Zn2NiSeO6 (space group C2/c)
functional: Boltzmann equation in the hybrid HSE06
remark: without scattering by spins
lattice thermal conductivity anisotropy ratio κ_max/κ_min at room temperature (BTE, HSE06): 1.40
lowest directional lattice thermal conductivity at room temperature from the Boltzmann transport equation with HSE06: 10.34 W/mK
κl,avg (HSE06, T = 300 K): 12.75 W/mK